Calculated properties

Within PBEsol+DMFT, MoTi$_5$ZrN$_7$ (R3m) is found to have a Sommerfeld parameter γ of 18.05 mJ/(mol K²).

AgZn$_5$Al$_2$ (Pbam) was studied in DFT (r2SCAN), where its E_above_hull equals 62 meV per atom, its atomisation energy per atom equals 2.14 eV per atom, its total DOS at the Fermi energy equals 0.29 per eV per atom, its bare Sommerfeld coefficient equals 5.36 mJ/(mol K²) and its ρ equals 6.68 g/cm³.

Within DFT (r2SCAN), Y$_2$Ru$_2$O$_7$ (Fd$\bar{3}$m) is found to have a S$_{vib}$ at 50 K of 10 J/(mol K), a S$_{vib}$ at 100 K of 45 J/(mol K), a S$_{vib}$ at 200 K of 130 J/(mol K), a S$_{vib}$ at 298 K of 205 J/(mol K), a S$_{vib}$ at 600 K of 371 J/(mol K) and a S$_{vib}$ at 1000 K of 505 J/(mol K).

Within DFT (r2SCAN), Y2CuGa (Fm-3m) is found to have an E_above_hull of 44 meV per atom, an atomisation energy per atom of 4.20 eV per atom, a total DOS at the Fermi energy of 0.57 per eV per atom, a bare Sommerfeld coefficient of 5.36 mJ/(mol K²) and a ρ of 5.88 g/cm³.

Ta$_2$Hf$_3$CrN$_6$ (C2/m) (at the lattice parameters of Ta$_2$W$_3$CrN$_6$) was studied in PBEsol+DMFT, where its Sommerfeld parameter γ equals 9.61 mJ/(mol K²).

MnCr$_2$Te$_6$ (C2/m) was studied in r2SCAN+rVV10, where its E_above_hull equals 7 meV per atom, its atomisation energy per atom equals 3.28 eV per atom, its total DOS at the Fermi energy equals 0.34 per eV per atom, its bare Sommerfeld coefficient equals 7.11 mJ/(mol K²), its ρ equals 6.51 g/cm³ and its formation energy E$_f$ calculated with spin–orbit coupling (SOC) equals -0.395 eV per atom.

Within r2SCAN+rVV10, ordered WSe$_{0.5}$S$_{1.5}$ (Pm) is found to have a S$_{vib}$ at 50 K of 5.4 J/(mol K), a S$_{vib}$ at 100 K of 19.2 J/(mol K), a S$_{vib}$ at 200 K of 48.9 J/(mol K), a S$_{vib}$ at 298 K of 72.9 J/(mol K), a S$_{vib}$ at 600 K of 121.2 J/(mol K) and a S$_{vib}$ at 1000 K of 158.7 J/(mol K).

Within r2SCAN+U, NaVF$_4$ (P2$_1$/c) is found to have a S$_{vib}$ at 50 K of 10.8 J/(mol K), a S$_{vib}$ at 100 K of 39.0 J/(mol K), a S$_{vib}$ at 200 K of 97.2 J/(mol K), a S$_{vib}$ at 298 K of 143.4 J/(mol K), a S$_{vib}$ at 600 K of 238.2 J/(mol K) and a S$_{vib}$ at 1000 K of 312.6 J/(mol K).